Sb₃SiZr₂ in P4̄m2, #115 was studied in r2SCAN, where its CIE L* equals 80, its CIELAB a* (+ red, − green) equals -3, its color parameter b* equals 3 and its CIELAB chroma C* equals 4.
Within r2SCAN+rVV10, potassium trisulfide (K₂S₃) in Cmc2₁, #36 is found to have a bulk/shear modulus ratio of 1.76, a longitudinal wave speed c_L of 4.15 km s⁻¹, a transverse speed of sound of 2.36 km s⁻¹, a Debye sound velocity v_D of 2.62 km s⁻¹, a Debye temperature T_D of 262 K and a minimum phonon thermal conductivity of 0.56 W m-1 K-1.
a LaPd₅/diamond(110) Schottky junction was studied in r2SCAN with HSE06 band edges (remark: this method failed its lab check), where its electron injection barrier equals 3.97 eV and its hole injection barrier equals 1.33 eV.
P-3m1 ThCu2P2(0001) on P63mc CdS(10-10) was studied in r2SCAN+rVV10 with HSE06 band edges, where its band offset VBM(ThCu₂P₂) − VBM(CdS) equals 1.07 eV and its band offset CBM(ThCu₂P₂) − CBM(CdS) equals -0.772 eV.
Within r2SCAN, Al₂S₁₄SiY₆ in P3, #143 is found to have a mean phonon frequency ⟨ω⟩ for Y atoms of 136 1/cm, a mean phonon frequency ⟨ω⟩ for Al atoms of 305 1/cm, a mean phonon frequency ⟨ω⟩ for Si atoms of 398 1/cm and a mean phonon frequency ⟨ω⟩ for S atoms of 248 1/cm.
stannite silver zinc tin sulfide(110) surface was studied in r2SCAN+rVV10, where its surface energy per unit area equals 0.62 J m-2.
O₂₄P₆Ta₃Te in R3, #146 was studied in HSE06, where its calculated direct band gap equals 0.94 eV.
CaO₂Sr in R3̄m, #166 ((0001)-plane biaxial strain: -2%) was studied in HSE06, where its calculated energy gap equals 4.89 eV.
Within r2SCAN+DMFT at 600 K with a fixed double counting, paramagnetic, TiNbMn2 in Fm-3m (double counting: fixed, bands: r2scan, kelvin: 600) is found to have a paramagnetic DMFT band gap of 0.0 eV, a DMFT mass enhancement 1/Z of 1.26, an electronic specific heat coefficient γ per formula unit from dynamical mean-field theory of 12.4 mJ/(mol K²), a largest persistent on-site moment along one axis in the paramagnetic DMFT solution of 0.18 μB and a max. local √⟨m_z²⟩ (DMFT) of 1.77 μB.
Within r2SCAN, Cu₃Mg₉Y in C2/m, #12 is found to have a NN Cu–Cu separation of 2.71 Å, a distance between the nearest magnesium and copper atoms of 2.71 Å and a distance between the nearest yttrium and magnesium atoms of 3.35 Å.
Within r2SCAN, Sn-119 Mossbauer data on B₂NiO₆Sn in R3̄, #148 is found to have a chemical isomer shift of tin relative to SnO₂ or CaSnO₃ of 0.04 mm/s, a Sn Mössbauer ΔE_Q of 0.22 mm/s, a zz component of the Sn electric-field-gradient tensor in its principal axis system of -2.69 ×10²¹ V/m² and a (V_xx − V_yy)/V_zz at the Sn site of 0.00.
Within PBEsol, Al₂GaP₃ in I4̄m2, #119 ((001)-plane biaxial strain: -1%) is found to have a strain-induced change in total energy of 1.756 meV/atom and an average in-plane stress (tensile positive) of -1.351 GPa.